Computed values

Q: What does PET-OMat-S (machine-learned potential) give for Ta<sub>7</sub>Ru (Im-3m)?
A: The conventional cell volume (16 atoms) is 281.2 Å³.

Q: What does r²SCAN give for Sr3SnRuO7 (I4mm)?
A: The unit cell volume is 327.6 Å³, the number of formula units Z is 2 and the volume per atom is 13.65 Å³.